Calculated properties

- Tl2TiBr6 (space group Fm-3m): r²SCAN + spin-orbit coupling r2SCAN gap with the coupling 1.52 eV
- C3H10Cl5Hg2N (space group P-1): r²SCAN + spin-orbit coupling r2SCAN gap with the coupling 3.25 eV
- Zr2Te4O11Br2 (space group P-1): r²SCAN + spin-orbit coupling r2SCAN gap with the coupling 2.95 eV
- Ca(SeH)I (space group P63mc): r²SCAN + spin-orbit coupling r2SCAN gap with the coupling 3.66 eV
- N4H18Te2O10F6S2 (space group P1): r²SCAN + spin-orbit coupling r2SCAN gap with the coupling 4.98 eV
- C12H9Cl5FeN3P3 (space group P2_1/m): r²SCAN + spin-orbit coupling r2SCAN gap with the coupling 2.35 eV
- C14H18MgO (space group C2/c): r²SCAN + spin-orbit coupling r2SCAN gap with the coupling 4.35 eV
- ScLuO3 (space group P6_3/mmc): r²SCAN + spin-orbit coupling r2SCAN gap with the coupling 3.36 eV
- Al2La2GeS8 (space group Cmc2_1): r²SCAN + spin-orbit coupling r2SCAN gap with the coupling 2.19 eV
- SnSr2BaO5 (space group Immm): r²SCAN + spin-orbit coupling r2SCAN gap with the coupling 3.40 eV
- HgTl6Br8 (space group R-3): r²SCAN + spin-orbit coupling r2SCAN gap with the coupling 2.03 eV
- InMgRbAs2 (space group C2/m): r²SCAN + spin-orbit coupling r2SCAN gap with the coupling 0.96 eV